Simulation summary

## MnSnS3 (Pnma), at T = 300 K
r²SCAN+rVV10 results
frequency below which heat is carried (50%): 69 cm-1
frequency below which heat is carried (90%): 180 cm-1

## Ba2MgS3 (Pnma), at T = 600 K
r²SCAN+rVV10 results
frequency below which heat is carried (50%): 40 cm-1
frequency below which heat is carried (90%): 141 cm-1

## Cu4CoGe2S7 (C2), at T = 300 K
DFT-r2SCAN results
frequency below which heat is carried (50%): 38 cm-1
frequency below which heat is carried (90%): 63 cm-1

## PdGeF6 (P-31c), at T = 600 K
DFT-r2SCAN results
frequency below which heat is carried (50%): 46 cm-1
frequency below which heat is carried (90%): 125 cm-1